First-principles data

[DFT (r2SCAN)] FeAl31O48 [P1]: volume per atom = 8 Å³/atom
[hybrid DFT (HSE06)] Mn3VBr8 [R-3m]: calculated min. direct gap = 3.85 eV
[HSE12s] L12 Pd3Sn [Pm-3m]: calculated energy band gap = 0.0 eV
[DFT (r2SCAN)] beta-YDS [C2/m], (100)-plane biaxial strain: +1.5%, cell clamped out of plane: average distance from each atom to its closest neighbor = 1.753 angstrom, d_min(O–first shell) = 1.633 angstrom, distance from O to its farthest first-shell neighbor = 1.642 angstrom
[DFT (r2SCAN)] MgNb2Ir3Sb3 [Cc]: C44 = 68.2 GPa, C55 = 69.8 GPa, C66 = 74.9 GPa, C15 = 5.8 GPa, C25 = -6.8 GPa, C35 = -0.9 GPa
[r2SCAN+rVV10] MnTeSe4 [C2/m]: band center ε_4p − EF of occupied Se states = -3.07 eV
[DFT (r2SCAN)] Ba2AgGa4Si3 [P-4m2]: Ba 5p electron count per atom (filled states) = 5.9, band center ε_5p − EF of occupied Ba states = -13.82 eV, Ag 4d electron count per atom (filled states) = 9.8, band center ε_4d − EF of occupied Ag states = -5.21 eV, Ga 4s electron count per atom (filled states) = 1.3, band center ε_4s − EF of occupied Ga states = -6.51 eV
[hybrid DFT (HSE06)] Zn2SnGeP4 [I-4]: calculated energy band gap = 1.9 eV
[DFT (r2SCAN)] YIr3B2 [P6/mmm]: SC gap = 0.97 meV, superconducting gap spread = 95 %, London magnetic penetration depth = 63 nm, coherence length in the superconducting state = 62 nm, γ (with electron-phonon mass enhancement) = 8.5 mJ/(K² mol of formula units), N(EF) for both spins = 0.30 per eV per atom
[DFT (r2SCAN)] Pr2MgSi2 (301) [P4/mbm]: surface energy = 1.2 J/m^2
[r2SCAN+rVV10] TlOsHCl6 [Cm]: conduction-band effective mass at 4° from the a axis = 5.7 m₀, electron effective mass me* along the b direction = 8.6 m₀, electron effective mass at 4° from the normal to the ab plane = 43 m₀
[DFT (r2SCAN)] LiZnAsS4 [I-4]: hole effective mass in the ab plane = 1.3 m₀, hole eff. mass (c direction) = 1.6 m₀